DFT results

compound; symmetry; functional; unit cell volume [Å³]; number of formula units Z
NbTi2ZrO8; P-1, triclinic; PBE; 139.8; 1